Simulation summary

With HSE06 + SOC, we obtain for free holes in Ba3In2O6 (I4/mmm, No. 139) a Seebeck coefficient S at T = 600 K and doping concentration 1e+18 cm⁻³ of 641 μV K⁻¹, a Seebeck coefficient S at T = 600 K and doping concentration 1e+19 cm⁻³ of 443 μV K⁻¹, a Seebeck coefficient S at T = 600 K and doping concentration 1e+20 cm⁻³ of 247 μV K⁻¹ and a Seebeck coefficient S at T = 600 K and doping concentration 1e+21 cm⁻³ of 73 μV K⁻¹.
With r2SCAN + SOC, we obtain for Sr2CuInO3S (P4/nmm, No. 129) (remark: The undoped crystal's own electrons and holes change the coefficient by 10 μV/K or more up to 10¹⁸ per cm³ at 900 K, and the second set's often at heavier doping and lower temperature too. Those values hang on the gap, and on giving electrons and holes the same relaxation time. r2SCAN usually makes a gap too narrow. HSE06 gives these bands a gap of 2.00 eV) a Seebeck tensor component Saa at 600 K without doping of -628 μV K⁻¹, a Seebeck tensor component Saa at 900 K without doping of -436 μV K⁻¹, a c-axis Seebeck coefficient αc (undoped, T = 600 K) of -1039 μV K⁻¹ and a c-axis Seebeck coefficient αc (undoped, T = 900 K) of -701 μV K⁻¹.
With r2SCAN, we obtain for Mn2FeSi (F-43m) a compression modulus of 136 GPa.
With r2SCAN, we obtain for Cs2Tl3NpO6 (C2/m) a Cs 5p orbital occupancy per atom of 5.9, a VBM-referenced center of mass of the occupied Cs 5p partial DOS of -7.54 eV, a Tl 6s orbital occupancy per atom of 1.7, a VBM-referenced center of mass of the occupied Tl 6s partial DOS of -3.64 eV, a Tl 6p orbital occupancy per atom of 0.7 and a VBM-referenced center of mass of the occupied Tl 6p partial DOS of -2.36 eV.